{"compound": "(100)-oriented Zn2CuAu surface", "space_group": "Pmmn", "system": "t_film = 8.8 Å", "method": "PBEsol", "γ_surf [J/m2]": 1.10}
{"compound": "Ba2YFe3O8", "space_group": "P4/mmm", "system": "(103) surface, ending in half a plane of O over O and O", "method": "r²SCAN+U", "γ_surf [J/m2]": 1.10}
{"compound": "Ca3Fe4V6O24", "space_group": "P-1", "system": "(010) surface, ending in O over FeO2", "method": "r²SCAN+U", "γ_surf [J/m2]": 0.56}
{"compound": "(100)-oriented NiPdPtCo surface", "space_group": "I-4m2", "system": "t_film = 3.8 Å", "method": "vdW-DF-cx", "remark": "doubtful: it includes the strain energy of another functional's geometry", "γ_surf [J/m2]": 2.52}
{"compound": "(001)-oriented Sr2C3 surface", "space_group": "C2/m", "method": "r²SCAN+rVV10", "γ_surf [J/m2]": 0.85}
{"compound": "(110)-oriented Sr3SbI3 surface", "space_group": "I4132", "method": "r2SCAN", "γ_surf [J/m2]": 0.28}
{"compound": "(1-31)-oriented Ti2ON2 surface", "space_group": "P1", "method": "r2SCAN", "γ_surf [J/m2]": 1.24}
{"compound": "(11-2)-oriented Y5Ge2O12 surface", "space_group": "C2/m", "system": "outermost layer O, subsurface GeO4, O and 5 Y", "method": "r2SCAN", "γ_surf [J/m2]": 0.88}
{"compound": "(001)-oriented Mn4CoO8 surface", "space_group": "C2/m", "system": "outermost layer half a plane of Mn, subsurface 4 O", "method": "r2SCAN", "γ_surf [J/m2]": 0.80}
{"compound": "(310)-oriented sulvanite-type copper tantalum telluride surface", "method": "r²SCAN+rVV10", "remark": "may be polar", "γ_surf [J/m2]": 0.72}
{"compound": "(13-2)-oriented GaNbTi3Ge7 surface", "space_group": "C2", "method": "r2SCAN", "γ_surf [J/m2]": 1.46}
{"compound": "Ru4Pt3", "space_group": "I4/mmm", "system": "(110) surface, 3.8 Å film", "method": "HSE06", "remark": "doubtful: it includes the strain energy of another functional's geometry", "γ_surf [J/m2]": 2.75}